Simulation summary

HgIn₄As₄Se (#160) | GAM | unit cell volume (hexagonal axes) 940.7 Å³ | number of formula units Z 3 | volume per atom 31.36 Å³
TaMo2GeSi5 (Cm) | MACE-MPA-0 (machine-learned potential) | unit cell volume 253.3 Å³ | number of atoms in the cell 18 | volume per atom 14.07 Å³
TaNbRu₃Co₃ (#99) | TM | unit cell volume 105.1 Å³ | number of atoms in the cell 8
InSbP₂O₈ (#12) | SevenNet-0 (machine-learned potential) | unit cell volume (Z = 2) 361.6 Å³
ZrMnCoRh (#216) | DFT (r2SCAN) | unit cell volume (16 atoms) 243.2 Å³
CaPb4Se5 (I4/m) | r2SCAN+rVV10 | unit cell volume 569.4 Å³ | number of formula units Z 2
ordered AlSb₀.₅As₀.₅ (#160) | r2SCAN+rVV10 | unit cell volume (hexagonal axes, 12 atoms) 310.4 Å³ | volume per atom 25.87 Å³
Ca3Ga2Ge3 (Cmcm) | DFT (r2SCAN) | unit cell volume (Z = 4) 736.6 Å³ | volume per atom 23.02 Å³
K2CaPbBr6 (Fm-3m) | SCAN | unit cell volume (Z = 4) 1546 Å³
Cs₂K₂Mg₄Bi₃Sb (#107) | DFT (LDA) | unit cell volume (Z = 2) 807.8 Å³
Cd2SSe (P3m1) | PET-OMAD-S (machine-learned potential) | unit cell volume 105.6 Å³ | number of formula units Z 1 | volume per atom 26.40 Å³
NiMn₃N₄ (#139) | DFT (r2SCAN) | unit cell volume (Z = 2) 143.5 Å³ | volume per atom 8.970 Å³
Ca₃Y₃As₂PS₃ (#8) | DFT (r2SCAN) | unit cell volume (Z = 2) 574.8 Å³ | volume per atom 23.95 Å³
ZrO₂ (#60) | rigid-ion Morse (force field) | unit cell volume (12 atoms) 151.6 Å³
Cs₃TaSe₄ (#62) | r2SCAN+rVV10 | unit cell volume (Z = 4) 1241 Å³
W3Al (Pm-3n) | DFT (PBE) | unit cell volume 125.0 Å³ | number of atoms in the cell 8
pyrite-type PbO₂ | HISS | unit cell volume 146.3 Å³ | number of formula units Z 4 | volume per atom 12.19 Å³
ilmenite-type ZnTiO₃ | r2SCAN+rVV10 | unit cell volume (hexagonal axes) 306.4 Å³ | number of formula units Z 6
KEuHfWO₆ (#216) | SevenNet-0 (machine-learned potential) | unit cell volume (40 atoms) 544.8 Å³
Cs₃AuO (#161) | r2SCAN+rVV10 | unit cell volume (hexagonal axes, 30 atoms) 1081 Å³
YMn₂GeC (#63) | DFT (r2SCAN) | unit cell volume (20 atoms) 300.8 Å³
LaNi₂Th₂N₅ (#71) | DFT (r2SCAN) | unit cell volume 276.2 Å³ | number of atoms in the cell 20
Mg3NiO4 (Cmmm) | PBEsol+U | unit cell volume 146.2 Å³ | number of formula units Z 2
L12 La3In (Pm-3m) | SevenNet-0 (machine-learned potential) | unit cell volume (Z = 1) 130.7 Å³
FeGaF₆ (#74) | PBE+U | unit cell volume (32 atoms) 554.6 Å³
CaCuAuSn₂ (#13) | SevenNet-0 (machine-learned potential) | unit cell volume 467.3 Å³ | number of atoms in the cell 20
Na₂TaNbO₆ (#5) | MACE-MPA-0 (machine-learned potential) | unit cell volume 282.0 Å³ | number of formula units Z 2 | volume per atom 14.10 Å³
Cr₃B₄ (#71) | PET-MAD-S 1.6 (machine-learned potential) | unit cell volume 108.9 Å³ | number of atoms in the cell 14
delta-TaN (#225) | PW91 | unit cell volume 86.17 Å³ | number of atoms in the cell 8 | volume per atom 10.77 Å³
HfTiN₂ (#123) | DFT (r2SCAN) | unit cell volume 42.55 Å³ | number of formula units Z 1
D019 Ti₃In | DFT (LDA) | unit cell volume (8 atoms) 136.0 Å³
InAl3N4 (Amm2) | MACE-MPA-0 (machine-learned potential) | unit cell volume 189.5 Å³ | number of formula units Z 2